Simulation summary

crystal & space group & method & remark & result \\
\hline
MoS$_2$:Nb ([Nb] = 10^20.6 cm⁻³, growth temperature 900 °C, anion share 0.8) & - & r2SCAN & an upper limit & log10 of the compensating charge concentration in cm⁻³ 12 \\
MoVC2 & P-3m1 & DFT-LDA & - & mean density of states in a window of roughly ±0.2 eV centred on E$_F$ 0.712 states/eV per atom; mean magnitude of the group velocity on the Fermi surface 3.184 10⁵ m/s \\
CeSiO$_4$ & I4$_1$/amd & DD-r2SCANH with spin-orbit coupling & - & excess of the smallest direct bandgap over the fundamental bandgap at the DD-r2SCANH level 0.06 eV \\
RbYO2 & P63/mmc & HSE06 hybrid DFT & - & calculated smallest direct band-gap energy E$_g$,dir 5.44 eV \\